{"compound": "K4MgO4Zn", "space_group": "Pban, no. 50", "method": "r2SCAN", "magnetic moment [μB per formula unit]": 0.00}
{"compound": "Au8Sc2TiZr", "space_group": "I4/mmm, no. 139", "method": "HSEsol", "remark": "another spin order may be lower", "total spin moment per formula unit [μB]": 1.06}
{"compound": "As4Ga2SiZn", "space_group": "I-42m, no. 121", "method": "r2SCAN", "net magnetic moment per f.u. [μ_B]": 0.00}
{"compound": "FeLiNiO3", "space_group": "C2, no. 5", "method": "r2SCAN+U", "net magnetic moment [μB per formula unit]": 0.00}
{"compound": "Li2N7Y6", "space_group": "R-3m, no. 166", "method": "r2SCAN", "remark": "the magnetic order is undecided", "total spin moment [μB/formula unit]": 0.74}
{"compound": "CsO6SbTe", "space_group": "Imma, no. 74", "method": "PBEsol", "magnetic moment [μB per formula unit]": 0.00}
{"compound": "BeC3MgSi2", "space_group": "P6_3/mmc, no. 194", "method": "r2SCAN", "net moment per formula unit [μB]": 0.00}
{"compound": "CoGeLi2O4", "space_group": "Pc, no. 7", "method": "PBE", "net moment [μB/formula unit]": 0.00}
{"compound": "Mo2ZrVSe8", "space_group": "P-3m1", "method": "RPBE", "remark": "another spin order may be lower", "magnetic moment [μB per formula unit]": 1.14}
{"compound": "Th7Rh3", "space_group": "P63mc", "method": "revPBE", "total magnetic moment [μB per formula unit]": 0.00}
{"compound": "Al5MnPd4", "space_group": "P4/mmm, no. 123", "method": "PBEsol", "remark": "other calculations of this phase find no net moment", "total magnetic moment [μB per formula unit]": 1.18}
{"compound": "Ca3O6Te", "space_group": "P2_1/c, no. 14", "method": "r2SCAN+rVV10", "net magnetic moment [μB/formula unit]": 0.00}
{"compound": "CoF6Mn2", "space_group": "Immm, no. 71", "method": "r2SCAN+U", "magnetic moment [μB/formula unit]": 7.00}
{"compound": "YMoSe3", "space_group": "P3m1", "method": "rSCAN", "remark": "another spin order may be lower", "total magnetic moment per formula unit [μB]": 1.96}
{"compound": "CoFe3", "space_group": "Immm, no. 71", "method": "PBEsol", "magnetic moment [μB/formula unit]": 9.19}
{"compound": "CoNi2Pt5", "space_group": "I4/mmm, no. 139", "method": "LDA", "remark": "another spin order may be lower", "total spin moment per formula unit [μB]": 4.52}